With PBEsol, we obtain for ZrMoTe8 [#89] a conventional cell volume of 287.9 Å³ and a number of atoms in the cell of 10. Calculations on Pb3Ge5 [#38] with r2SCAN yield a conventional cell volume (16 atoms) of 472.1 Å³ and a volume per atom of 29.51 Å³. Calculations on ScSb3S6 [C2/m] with r2SCAN+rVV10 yield a conventional cell volume of 955.2 Å³, a number of atoms in the cell of 40 and a volume per atom of 23.88 Å³. With BEEF-vdW, we obtain for SrCaAg2Cu2Si4 [#21] a conventional cell volume of 376.3 Å³ and a number of atoms in the cell of 20. Calculations on InGa7Sb8 [F-43m] with r2SCAN+rVV10 yield a conventional cell volume of 1869 Å³ and a number of formula units Z of 4. Calculations on CoNiAl2 [#139] with EAM (force field) yield a conventional cell volume (16 atoms) of 184.3 Å³. With PBEsol, we obtain for Zr4Pt2Pd2Al3Ga [#44] a conventional cell volume (24 atoms) of 402.5 Å³. Calculations on SrMg2Sb2 [#164] with r2SCAN+rVV10 yield a conventional cell volume of 150.1 Å³ and a number of atoms in the cell of 5. Calculations on Li3TaS4 [#217] with HSE06 yield a conventional cell volume of 311.8 Å³ and a number of atoms in the cell of 16. With PBE, we obtain for Co6Sn4C [#194] a conventional cell volume of 319.7 Å³ and a number of formula units Z of 2. Calculations on Ta5Ge3 [#140] with PBE yield a conventional cell volume of 537.9 Å³ and a number of formula units Z of 4. Calculations on V5W4Cr [#123] with PET-OMat-S (machine-learned potential) yield a conventional cell volume of 142.4 Å³ and a number of formula units Z of 1. With PET-OMat-S (machine-learned potential), we obtain for Ca3CSe [#221] a conventional cell volume (Z = 1) of 121.3 Å³. Calculations on LaCoAuGa2 [P4/nmm] with r2SCAN+rVV10 yield a conventional cell volume (Z = 2) of 186.8 Å³. Calculations on TbCr6Si6 [P6/mmm] with PBE yield a conventional cell volume (Z = 1) of 174.8 Å³. With r2SCAN+rVV10, we obtain for Li2SeCl6 [#1] a conventional cell volume of 201.8 Å³ and a number of formula units Z of 1. Calculations on AgGaSSe [Cc] with PBEsol yield a conventional cell volume of 363.8 Å³ and a number of atoms in the cell of 16. Calculations on La2AgAs [Cmcm] with r2SCAN+rVV10 yield a conventional cell volume of 477.4 Å³, a number of atoms in the cell of 16 and a volume per atom of 29.84 Å³. Calculations on SrLaBr5 [#14] with r2SCAN yield a conventional cell volume of 896.8 Å³ and a number of atoms in the cell of 28. Calculations on La4SnPbO10 [P2/m] with PBEsol yield a conventional cell volume (Z = 1) of 218.2 Å³. With optB86b-vdW, we obtain for Zr3TiTe2 [#99] a conventional cell volume of 139.7 Å³ and a number of atoms in the cell of 6. With r2SCAN+rVV10, we obtain for BaBe2O3 [#166] a conventional cell volume (hexagonal axes) of 231.1 Å³ and a number of atoms in the cell of 18. Calculations on Zr15Ge6C10 [#164] with r2SCAN yield a conventional cell volume (Z = 1) of 484.5 Å³ and a volume per atom of 15.63 Å³. With PBEsol, we obtain for TlSbI4 [#65] a conventional cell volume (Z = 2) of 533.1 Å³. With PET-OMat-S (machine-learned potential), we obtain for Ga6PNAs3Sb [Pm] a conventional cell volume of 261.5 Å³ and a number of formula units Z of 1. With r2SCAN+rVV10, we obtain for Pt2GeTe [#26] a conventional cell volume (8 atoms) of 158.5 Å³ and a volume per atom of 19.81 Å³. Calculations on CrB-type ZrPd with revPBE yield a conventional cell volume of 156.4 Å³ and a number of atoms in the cell of 8. With r2SCANh, we obtain for Ag3AsS4 (silver tetrathioarsenate) [#31] a conventional cell volume of 362.1 Å³, a number of atoms in the cell of 16 and a volume per atom of 22.63 Å³. With GFN1-xTB (tight binding), we obtain for TiMo3S8 [#187] (remark: doubtful: it relaxed to a cell whose proportions differ from the given one's by over 8%) a conventional cell volume (12 atoms) of 213.6 Å³ and a volume per atom of 17.80 Å³. With r2SCAN, we obtain for Hf3ON3Cl [#166] a conventional cell volume (hexagonal axes, Z = 6) of 669.1 Å³ and a volume per atom of 13.94 Å³. With MS1, we obtain for SrAl2O4 [P21/m] a conventional cell volume of 157.4 Å³, a number of atoms in the cell of 14 and a volume per atom of 11.24 Å³. Calculations on CaUF6 [#38] with r2SCAN+U yield a conventional cell volume (16 atoms) of 200.6 Å³.